Calculated properties

formula; space group; case; functional; remark; result; experiment
YbAgSi; P-62m, No. 189; -; r²SCAN; -; "mass per unit volume 8.65 g/cc; formation energy ΔE_cp relative to the most competing phases 19 meV/atom; cohesive energy per atom 3.67 eV per atom; total DOS at the Fermi energy 1.74 per eV per atom"; -
CsRbK4P2; R-3m, No. 166; -; LAK; -; "mass per unit volume 2.82 g/cc; formation energy ΔE_cp relative to the most competing phases 19 meV/atom"; -
GaSiPN4; R3, No. 146; -; r²SCAN; -; "mass per unit volume 4.06 g/cc; formation energy ΔE_cp relative to the most competing phases -80 meV/atom; cohesive energy per atom 5.15 eV per atom"; -
CrPd8Au2; C2/m; -; r²SCAN; -; mass per unit volume 12.8 g/cc; -
SnW2O8; P2/c, No. 13; -; r²SCAN; -; "mass per unit volume 7.54 g/cc; formation energy ΔE_cp relative to the most competing phases 67 meV/atom; cohesive energy per atom 5.94 eV per atom"; -
amorphous Si18Se39S28Te15; -; -; r2SCAN+rVV10; a learned potential made the glass; dens. 3.53 g/cc; -
NixCo1−xTiO3 (x = 0.75); R-3, No. 148; statistically disordered mixed crystal; r2SCAN+U; -; "mass per unit volume 5.04 g/cc; unit-cell volume increase over the Vegard value 0.0 %"; -
Cu2Be2O5; Pmna; -; r²SCAN; -; "mass per unit volume 4.48 g/cc; formation energy ΔE_cp relative to the most competing phases 126 meV/atom; cohesive energy per atom 4.83 eV per atom"; -
Ti2CrSn4; Cccm; -; r²SCAN; -; "mass per unit volume 7.13 g/cc; formation energy ΔE_cp relative to the most competing phases 95 meV/atom; cohesive energy per atom 3.82 eV per atom; total DOS at the Fermi energy 0.52 per eV per atom"; -
PtP2 (platinum diphosphide); R-3m, No. 166; -; r2SCAN+rVV10; -; "mass per unit volume 8.26 g/cc; cohesive energy per atom 4.92 eV per atom; total DOS at the Fermi energy 0.102 per eV per atom"; PtP2 (Pa-3): density = 9.01 g/cm³ (298 K)
amorphous Zr67W28Si5; -; -; r²SCAN; a learned potential made the glass; "mass density ρ_m 9.119 g/cc; mean coordination number 12.4; bond length (mean) 3.094 angstrom; formation energy per atom (E_form) 0.112 eV per atom"; -
LiSbS2; P-3m1, No. 164; -; r2SCAN+rVV10; -; "mass per unit volume 3.92 g/cc; formation energy ΔE_cp relative to the most competing phases 84 meV/atom; cohesive energy per atom 3.34 eV per atom"; -
Li2MnNb2O5; R3m, No. 160; -; r2SCAN+U; -; "mass per unit volume 5.52 g/cc; formation energy ΔE_cp relative to the most competing phases 51 meV/atom"; -
Sc3Co8In; P3m1, No. 156; -; r²SCAN; -; mass per unit volume 7.24 g/cc; -
EuCuTeF; P4/nmm, No. 129; -; r²SCAN; -; mass per unit volume 7.43 g/cc; -
CeTeF; P4/nmm, No. 129; -; GGA-PBEsol; -; "mass per unit volume 7.303 g/cc; ⟨d_NN⟩ 2.768 angstrom; unit-cell parameter a 4.149 angstrom; length of lattice vector c 7.575 angstrom; average nearest-neighbor distance at the 13-coordinate Te site 3.403 angstrom"; -
Nd3TmO6; R-3; -; r²SCAN; -; "mass per unit volume 7.06 g/cc; formation energy ΔE_cp relative to the most competing phases -7 meV/atom"; -
ZnTl2Se4; I-4, No. 82; -; r²SCAN; -; "mass per unit volume 6.601 g/cc; ⟨d_NN⟩ 2.530 angstrom; unit-cell parameter a 5.791 angstrom; length of lattice vector c 11.85 angstrom; average nearest-neighbor distance at the 4-coordinate Tl site 2.684 angstrom"; -
Ni2FeO4; Cmmm; -; r²SCAN; -; "mass per unit volume 5.69 g/cc; formation energy ΔE_cp relative to the most competing phases 107 meV/atom; cohesive energy per atom 4.88 eV per atom"; -
amorphous 57ZrO2-43MgO (mol%); -; -; r2SCAN+rVV10; a learned potential made the glass; "mass density ρ_m 4.591 g/cc; elastic modulus (E) 128.398 GPa; ⟨CN_cation⟩ 5.659; bond length (mean) 2.086 angstrom; formation energy per atom (E_form) -3.395 eV per atom"; -
Ac4N3; R-3m, No. 166; -; r²SCAN; -; "mass per unit volume 9.04 g/cc; formation energy ΔE_cp relative to the most competing phases 2 meV/atom; cohesive energy per atom 5.17 eV per atom; total DOS at the Fermi energy 0.40 per eV per atom"; -
AuCuFe2O4; P-6m2, No. 187; -; r²SCAN; -; "mass per unit volume 7.634 g/cc; ⟨d_NN⟩ 1.960 angstrom; unit-cell parameter a 3.032 angstrom; length of lattice vector c 11.92 angstrom; average nearest-neighbor distance at the 2-coordinate Au site 2.056 angstrom"; -
Zr2Ag2Tl3Sn; Fmmm; -; r²SCAN; -; "mass per unit volume 10.82 g/cc; ⟨d_NN⟩ 3.073 angstrom; unit-cell parameter a 8.434 angstrom; b-axis lattice constant 8.944 angstrom; length of lattice vector c 9.191 angstrom; average nearest-neighbor distance at the 12-coordinate Tl site 3.133 angstrom"; -
Dy2MoO5; P4/m, No. 83; -; r²SCAN; -; "mass per unit volume 7.94 g/cc; formation energy ΔE_cp relative to the most competing phases 28 meV/atom"; -
Si3PCl; P21/m, No. 11; -; r2SCAN+rVV10; -; "mass per unit volume 2.18 g/cc; formation energy ΔE_cp relative to the most competing phases 81 meV/atom; cohesive energy per atom 4.22 eV per atom"; -
amorphous 36.1In2O3-51.7SnO2-12.2GeO2 (mol%); -; -; r2SCAN+rVV10; a learned potential made the glass; "mass density ρ_m 6.497 g/cc; elastic modulus (E) 107.520 GPa; ⟨CN_cation⟩ 5.635; bond length (mean) 2.092 angstrom; formation energy per atom (E_form) -1.768 eV per atom"; -
amorphous Ta61Sr39 oxide; -; -; r2SCAN+rVV10; a learned potential made the glass; "mass density ρ_m 6.684 g/cc; elastic modulus (E) 72.4 GPa; ⟨CN_cation⟩ 6.24; bond length (mean) 2.249 angstrom; formation energy per atom (E_form) -3.21 eV per atom"; -
amorphous Ge20In20Te60; -; -; r2SCAN+rVV10; a learned potential made the glass; dens. 5.65 g/cc; -
TaVPt2; P4/mmm, No. 123; -; r²SCAN; -; mass per unit volume 17 g/cc; -
alpha-sodium metavanadate; -; -; r²SCAN; -; "mass per unit volume 2.92 g/cc; cohesive energy per atom 5.36 eV per atom"; density = 2.91 g/cm³ (α, monoclinic, single crystal, directly measured)
Cs4CuGaTe4; P-42m, No. 111; -; r2SCAN+rVV10; -; "mass per unit volume 4.74 g/cc; formation energy ΔE_cp relative to the most competing phases 51 meV/atom; cohesive energy per atom 2.97 eV per atom"; -
HfPd; Cmcm; -; r²SCAN; -; "mass per unit volume 12.86 g/cc; formation energy ΔE_cp relative to the most competing phases -9 meV/atom; cohesive energy per atom 5.96 eV per atom; total DOS at the Fermi energy 0.56 per eV per atom"; -